Within r²SCAN+rVV10, monoclinic indium sesquiselenide [C2/m, #12] (evaluated at temperature T = 300 K) is found to have a frequency at 50% cumulative lattice thermal conductivity for 100 nm grains of 38 cm-1 and a frequency at 90% cumulative lattice thermal conductivity for 100 nm grains of 141 cm-1.
Within HSE06, hexagonal BeZn2STe2 [P63mc, #186] is found to have a heat of formation of -0.65 eV/atom.
cubic AgAlCr4Se8 [F-43m, #216] was studied in r²SCAN and HSE06, where its strongest infrared line wavenumber equals 321 cm-1, its IR intensity of the most intense mode equals 1219 km/mol, its total infrared intensity equals 2735 km/mol and its wavenumber of the highest-lying longitudinal polar phonon equals 336 cm-1.
A (13-1) slab of monoclinic Ta11RuSi24 [C2, #5] was studied in r2SCAN, where its E_surf equals 2.19 J/m^2.
Within r2SCAN, MnCo7 [I4/mmm] is found to have a crystal density of 8.62 g cm⁻³, an E_hull (compound itself excluded from the hull) of 3 meV per atom, a cohesive energy Ec of 4.60 eV/atom and a density of states at the Fermi energy of 0.73 per eV per atom.
orthorhombic lanthanum copper oxide [Cmce, #64] (transition: Néel) was studied in HSE06 fit to orders, Monte Carlo, where its T_N (HSE06, fit to magnetic configurations) equals 210 K. In experiments on it, the Néel temperature is 300 K (approximate).
Within LDA, orthorhombic TiRu2Al5 [Pmmm, #47] is found to have an average DOS within approximately ±0.2 eV of the Fermi level of 0.347 states/eV per atom.
rhombohedral Pt2SbTe [R3m, #160] was studied in r²SCAN+rVV10 (remark: metallic, and in good metals electrons carry most of the heat), where its B/G ratio equals 3.42, its P-wave velocity VP equals 2.92 km/s, its transverse acoustic velocity equals 1.34 km/s, its average acoustic velocity equals 1.51 km/s, its Debye temperature (ΘD) equals 159 K and its theoretical minimum κL equals 0.39 W/m·K.
A (11-20) slab of trigonal RuNi3Cu2 [P3m1, #156] (5.1 Å thick) was studied in r2SCAN, where its magnetic moment per atom equals 0.60 Bohr magnetons per atom.
Within r²SCAN+U+rVV10, triclinic Mn7Sb10O18Br8 [P-1, #2] is found to have a magnetic moment per atom of 0.00 Bohr magnetons per atom.
Within HSE06 + SOC, tetragonal BeZnSi2P4 [I-4, #82] is found to have an undoped a-axis Seebeck coefficient at 900 K of -148 μV/K and a Seebeck coefficient along c at zero doping and T = 900 K of -152 μV/K.
Within r2SCAN, monoclinic TiIr2 [C2/m, #12] is found to have a total DOS at the Fermi energy calculated with SOC of 0.48 per eV per atom and a SOC-corrected cohesive energy of 6.62 eV/atom.
Within r2SCAN, tetragonal MoPd2Zn [P4/mmm, #123] is found to have an absolute value of eQV_zz/h at the palladium nucleus of 51.0 MHz, a highest-frequency Pd NQR line of 15.3 MHz, a zinc electric field gradient (Vzz) of -0.60 ×10²¹ V/m², an asymmetry parameter η of the Zn EFG tensor of 0.00, an absolute value of eQV_zz/h at the zinc nucleus of 1.77 MHz and a highest-frequency Zn NQR line of 0.531 MHz.
Within r²SCAN + SOC, SrAl2As2O7 [R32] is found to have a SOC-induced valence-band spin splitting of 0.00 meV and a SOC-induced conduction-band spin splitting of 6 meV.
Within r²SCAN+rVV10, monoclinic La4MgTe7 [Cm, #8] is found to have a La 5d electron count per atom (filled states) of 1.8, a La 4f electron count per atom (filled states) of 0.2, a centre of gravity of the occupied La 4f states with respect to the top of the valence band of -1.35 eV, a Te 5s electron count per atom (filled states) of 1.7, a centre of gravity of the occupied Te 5s states with respect to the top of the valence band of -10.38 eV and a Te 5p electron count per atom (filled states) of 4.6.
tetragonal CaCo7Si3 [P4/nmm, #129] was studied in r2SCAN, where its theoretical bandgap equals 0.00 eV.